| Formula | Space group | System | Theory | Remark | Result |
|---|---|---|---|---|---|
| Ag$_3$TcCl$_8$ | C222, no. 21 | - | r²SCAN+rVV10 | - | calculated bandgap energy 0.00 eV |
| Ta$_5$AlGe$_2$ | I4/mcm, no. 140 | - | DFT-r2SCAN | - | cell volume per atom 16.7 Å³ per atom |
| CsTbZnSe$_3$ | Cmcm, no. 63 | at 600 K | r²SCAN+rVV10 | - | median phonon group velocity (heat-carrying modes, minimum-κ direction) 1.0 km s⁻¹; median lifetime of heat-carrying phonons along the direction of lowest thermal conductivity 7.7 ps |
| Sc$_5$In$_2$Bi | I4/mcm, no. 140 | - | DFT-r2SCAN | - | formation enthalpy -0.51 eV per atom |
| BaPd$_4$SnAs$_2$ | P4/mmm, no. 123 | - | DFT-r2SCAN | - | main component V$_{zz}$ of the EFG tensor at Ba -2.21 ×10²¹ V/m²; η$_Q$(Ba) 0.00; magnitude of the Ba quadrupole coupling constant 12.6 MHz; maximum barium nuclear quadrupole resonance (NQR) frequency 6.31 MHz; main component V$_{zz}$ of the EFG tensor at Sn 1.96 ×10²¹ V/m²; η$_Q$(Sn) 0.00 |
| C15 HfW$_2$ | Fd$\bar{3}$m, no. 227 | - | DFT-r2SCAN | - | intraband plasma frequency 4.62 eV; √⟨v_F²⟩ 6.43 ×10⁵ m/s; ρλ 16.2 ×10⁻¹⁶ Ω m² |
| Li4SnVO6 | C2 | - | r²SCAN+U | - | ΔE$_{hull}$ 59 meV per atom; ρ$_{calc}$ 4.38 g cm⁻³; SOC-corrected formation energy -2.262 eV per atom |
| TaWMo4 | P-3m1 | - | DFT-PBEsol | - | lowest zone-center optical phonon frequency (negative if imaginary) 152.7 cm⁻¹; ρ$_{ph}$(300 K) in the ab plane 4.724 uOhm cm; e-ph resistivity at 300 K (I ∥ c) 4.405 uOhm cm; e-ph coupling constant 0.272; conduction-electron mean free path at 300 K 17.64 nm |
| sodium tetrachloroiodate | C2/c, no. 15 | - | DFT-HSE06 | - | calculated minimum direct band gap 3.42 eV; calculated E$_g$^SOC 3.27 eV; calculated lowest direct bandgap including spin-orbit interaction 3.31 eV |
| cubic perovskite potassium niobate | - | - | LAK | - | calculated bandgap energy 2.01 eV |
| Sr$_4$Th$_3$UN$_8$ | R$\bar{3}$m, no. 166 | - | DFT-r2SCAN | - | density of states at the Fermi level with spin-orbit coupling 0.32 per eV per atom |
| GaSe2 | P-1 | - | r²SCAN+rVV10 | without LO-TO splitting | highest optical phonon frequency at Γ 314 cm⁻¹ |